| formula | space group | case | theory | remark | result |
|---|---|---|---|---|---|
| C5H8ClN5O6 | P-1 | - | r²SCAN+rVV10 | - | energy above hull (E_hull) 415 meV atom⁻¹; cohesion energy 4.36 eV atom⁻¹; ρ_calc 1.99 g/cc |
| rhodium indium nitride (Rh6In2N) | Fm-3m, #225 | - | r2SCAN meta-GGA | - | 4d-projected local density of states at the Fermi level per eV per rhodium atom 0.97; 5s-projected local density of states at the Fermi level per eV per indium atom 0.092; 5p-projected local density of states at the Fermi level per eV per indium atom 0.087; 2p-projected local density of states at the Fermi level per eV per nitrogen atom 0.12 |
| lanthanum iridium oxide (LaIr2O6) | P-31m, #162 | - | r2SCAN meta-GGA | - | O 2p orbital occupancy per atom 4.8; occupied O 2p band center relative to the valence band maximum -4.29 eV |
| titanium antimonide (TiSb) | P213, #198 | - | r2SCAN meta-GGA | - | Ti-site Vzz 1.37 ×10²¹ V/m²; EFG asymmetry parameter η at the Ti site 0.00; magnitude of the Ti quadrupole coupling constant 8.20 MHz; highest pure quadrupole resonance frequency of titanium 1.76 MHz; Sb-site Vzz -8.13 ×10²¹ V/m²; EFG asymmetry parameter η at the Sb site 0.00 |
| Ag1 In1 S1 Se1 | R3m, #160 | 1 + 1 superlattice | DFT-LDA | doubtful: the average over energy may be far from the value at the Fermi level itself, and can even change the other way | mean density of states in a window of roughly ±0.4 eV centred on EF 0.339 states/eV per atom |
| Cr3Si on InAlAs2(001) | - | - | r2SCAN meta-GGA | - | interfacial energy γ 1.98 J/m^2 |
| Ge5 S8 Sn3 | Cm, #8 | Cm order with 25% unlike pairs | DFT (PBEsol) | - | formation enthalpy -0.4 eV atom⁻¹ |
| Sr2DyMoO6 | P21/c | - | r²SCAN+U and HSE06 | - | εs 27 |
| amorphous hafnium silicon oxynitride (Si/(Hf+Si) = 0.44, N/(N+O) = 0.35) | - | - | r2SCAN meta-GGA | a learned potential made the glass | static relative permittivity εr 12.8 |
| palladium rhodium molybdenum oxide (PdRh3Mo2O12) | Cmm2, #35 | - | r²SCAN+U | - | compression modulus 255 GPa |
| potassium copper tantalum sulfide (K3Cu3Ta2S8) | C2/c, #15 | - | r²SCAN+rVV10 shifted to the HSE06 gap | - | direct absorption edge (α = 1 μm⁻¹) 3.43 eV; computed absorption onset relative to the band gap 0.23 eV; direct absorption edge (α = 10 μm⁻¹) 3.59 eV; α_direct at λ = 589 nm 0.00 per μm; theoretical maximum power conversion efficiency of a 0.5 μm thick solar cell from direct absorption 1.5 % |
| O3 Te1 Zn1 | Pnma, #62 | - | HSE06 hybrid DFT | - | computed minimum direct energy gap 4.63 eV; computed band gap with SOC 4.60 eV; computed Eg^dir (with SOC) 4.60 eV |